Computed values

crystal	symmetry	case	functional	remark	result
SrAuSbSe3	P21/m, #11	-	r2SCAN+rVV10	-	mean Bader basin volume V_Bader of Sr 18.5 Å3; mean Bader basin volume V_Bader of Au 23.5 Å3; mean Bader basin volume V_Bader of Sb 22.4 Å3; mean Bader basin volume V_Bader of Se 29.3 Å3
AlTaO4	Pbcn, #60	O vacancy defect, 8d site (0.23, 0.19, 0.08)	HSE06	further charges may be stable	(2+/+) double donor level above the valence band 3.84 eV; (2+/+) double donor level below the conduction band 1.12 eV; (+/0) donor level above the valence band 4.14 eV; (+/0) donor level below the conduction band 0.82 eV
YHfPd2	R-3m, #166	-	r2SCAN	-	atomic volume 20.7 A^3/atom
Ac4N2Se2S	C2/m	-	r2SCAN+rVV10 shifted to the HSE06 gap	-	calculated absorption onset relative to the band gap 0.61 eV; lowest photon energy with direct absorption coefficient α_dir ≥ 10 μm⁻¹ 3.44 eV; 589 nm absorption coefficient due to k-conserving transitions 0.34 per μm; theoretical maximum power conversion efficiency of a 0.5 μm thick solar cell from direct absorption 13.7 %
AgCd3	Pmmn, #59	-	r2SCAN	-	calculated density 9.32 g/cm^3; energy above the convex hull of competing phases -9 meV/atom; E_coh 1.57 eV/atom; density of states at the Fermi energy 0.25 per eV per atom
NiAs-type VTe	P63/mmc	-	HSE06	-	average altermagnetic spin splitting (HSE06) 0.134 eV
LiCa3SbO6	R-3c	-	r2SCAN	-	E above hull 0.0 meV/atom; E_coh 5.15 eV/atom; calculated density 4.16 g/cm^3; formation energy E_f calculated with spin–orbit coupling (SOC) -2.656 eV/atom
Nb2TaIr	P42/mmc	-	PBEsol	-	resistivity ρ at 300 K 35.1 μΩ cm